DFT results

ScCuSi in P-62m was studied in r2SCAN, where its magnitude of the Cu quadrupole coupling constant equals 2.28 MHz and its max. NQR freq. (Cu) equals 1.14 MHz.

monoclinic Fr₂Tl₃F₅ in C2/m was studied in r2SCAN, where its energy separation between the two highest valence bands equals 0.20 eV.

Within r2SCAN, RhSn in P63/mmc is found to have a dNN(Rh–Sn) of 2.68 Å.

Fr2TlSbBr6 in Fm-3m was studied in r2SCAN+rVV10, where its energy above the ground-state hull equals 29 meV per atom, its ρ equals 5.18 g/cm³ and its energy of formation including the spin-orbit interaction equals -1.272 eV atom⁻¹.

Within r2SCAN with HSE06's shift, melt-quenched amorphous As-S-Ge-Te (30 at.% S, 17 at.% Ge and 5 at.% Te, balance As) (remark: a learned potential made the glass) is found to have a n(1550 nm) of 3.149.

A neutral Ni-on-P antisite (5-fold site) in Ca2Ni3P4 in P-4m2 (36-atom cell, from the pure elements) was studied in r2SCAN, where its formation enthalpy equals 2.25 eV.

C2H4N2O4 in P-1 was studied in r2SCAN+rVV10, where its me* (DOS) equals 12 m0, its NC (300 K) equals 1.1e+21 cm⁻³, its energy distance from the lowest conduction band to the next equals 0.01 eV, its hole effective mass mp* equals 18 m0, its hole density-of-states effective mass equals 17 m0 and its effective density of states for holes at T = 300 K equals 1.7e+21 cm⁻³.

Ca2AuP in Amm2 was studied in r2SCAN, where its real permittivity ε′ at 633 nm equals 14 and its imaginary permittivity ε″ at 633 nm equals 8.2.